Simulation summary

Formula & Symmetry & System & Functional & Remark & Result & experiment \\
\hline
Sc2Se & P6_3/mmc, No. 194 & - & r2SCAN meta-GGA & - & colour CIELAB (L*) 66; colour CIELAB (a*) 3; colour CIELAB (b*) 10; colour CIELAB (C*) 10 & - \\
La5Ga2 & Ibam, No. 72 & - & r2SCAN meta-GGA & - & states at the Fermi level per eV per atom of its element (La 5d) 1.04; states at the Fermi level per eV per atom of its element (La 4f) 0.11; states at the Fermi level per eV per atom of its element (Ga 4s) 0.024; states at the Fermi level per eV per atom of its element (Ga 4p) 0.36 & - \\
CuAl2S4 & P-42m & - & r2SCAN meta-GGA & - & magnetisation 0.082 T; spin polarisation at Fermi level -85 % & - \\
La2Au4GaGe3 & P-4m2, No. 115 & - & r2SCAN meta-GGA & - & resistivity times mean free path along worst axis 24.5 ×10⁻¹⁶ Ω m² & - \\
Tl3CrSb2Te6 & C2/m, No. 12 & - & r²SCAN+rVV10 & - & states at the Fermi level per eV per atom of its element (Tl 6s) 0.006; states at the Fermi level per eV per atom of its element (Tl 6p) 0.018; states at the Fermi level per eV per atom of its element (Cr 3d) 0.11; states at the Fermi level per eV per atom of its element (Sb 5s) 0.001; states at the Fermi level per eV per atom of its element (Sb 5p) 0.013; states at the Fermi level per eV per atom of its element (Te 5s) 0.004 & - \\
Co4Sn5 & P-3m1, No. 164 & - & r2SCAN meta-GGA & - & density 6.07 g/cm³; energy above competing phases 71 meV/atom; cohesive energy 3.84 eV/atom; states at Fermi level 0.41 per eV per atom & - \\
SrCe2PuAs4 & P2/m & - & r²SCAN+rVV10 & - & formation energy -1.53 eV/atom & - \\
AlPO4 & I-43m, No. 217 & - & r2SCAN meta-GGA & - & bulk modulus 83 GPa & AlPO4 (berlinite, P3121): bulk modulus = 29.3 GPa (298 K, adiabatic, constant electric field) \\
Ta3VMo8 & Immm, No. 71 & - & r2SCAN meta-GGA & - & mean interband ε2 from 800 to 2500 nm 41 & - \\
C16H15ClN2O & P-1, No. 2 & - & r²SCAN+rVV10 & - & nearest neighbours (H–N) 1.03 Å; nearest neighbours (C–H) 1.08 Å; nearest neighbours (C–N) 1.16 Å; nearest neighbours (C–O) 1.24 Å; nearest neighbours (C–C) 1.36 Å; nearest neighbours (C–Cl) 1.74 Å & - \\
C10H16Br6In2P2 & Pm, No. 6 & - & r²SCAN+rVV10 & - & mean Bader charge (In) 1.35 e; mean Bader charge (C) -0.42 e; mean Bader charge (P) 1.77 e; mean Bader charge (H) 0.08 e; mean Bader charge (Br) -0.56 e & - \\
ZnGa5O8 & F-43m, No. 216 & - & r2SCAN meta-GGA & - & root-mean-square Fermi velocity 6.62 10⁵ m/s; plasma frequency along a 2.99 eV; plasma frequency along b 2.99 eV; plasma frequency along c 2.99 eV & - \\
Y3Au2Ga3 & Cmcm, No. 63 & - & r2SCAN meta-GGA & - & mean Bader basin volume (Y) 16.4 Å³; mean Bader basin volume (Au) 27.9 Å³; mean Bader basin volume (Ga) 22.1 Å³ & - \\
BaLuCo4O7 & Pna2_1, No. 33 & - & r²SCAN+U shifted to the HSE06 gap & - & calculated onset above band gap 0.02 eV; onset of direct absorption at 10 per μm 2.00 eV; direct absorption at 589 nm 5.7 per μm; efficiency of an ideal solar cell 0.5 μm thick by direct absorption 21.9 % & - \\
La2Ni3AgSi4 & P-4m2, No. 115 & - & r2SCAN meta-GGA & - & plasma frequency 4.45 eV; rms Fermi velocity 5.42 ×10⁵ m/s; resistivity times mean free path 13.6 ×10⁻¹⁶ Ω m²; lowest plasma frequency 3.42 eV; highest plasma frequency 4.89 eV; resistivity times mean free path along best axis 11.3 ×10⁻¹⁶ Ω m² & - \\
AuOF & R-3, No. 148 & positive charge carriers (holes) & HSE06 with spin–orbit coupling & The holes are so heavy that they may hop rather than move in bands, which the calculation assumes & Seebeck coefficient at 600 K (doping 1e+18 per cm³) 786 μV/K; Seebeck coefficient at 600 K (doping 1e+19 per cm³) 587 μV/K; Seebeck coefficient at 600 K (doping 1e+20 per cm³) 389 μV/K; Seebeck coefficient at 600 K (doping 1e+21 per cm³) 190 μV/K & - \\